| formula | symmetry | case | functional | defect formation energy at the valence band maximum (q = +1) [eV] | defect formation energy at the valence band maximum (q = 0) [eV] | defect formation energy at the valence band maximum (q = -1) [eV] |
|---|---|---|---|---|---|---|
| Cd4TeSe3 | R3m | H interstitial (H_i), in the growth environment that most promotes this defect | r2SCAN+rVV10 with HSE06 band edges | 1.24 | 2.14 | 3.05 |